Calculated properties

Crystal  Space group  Functional  Atomic volume [Å³ per atom]
V4W2Al3  P-1  r2SCAN  14.5